{"formula": "CsRbH4N2", "sg": "Pm", "xc": "MACE-MPA-0+D3(BJ) (machine-learned potential)", "conventional cell volume (8 atoms) [Å³]": 132.8}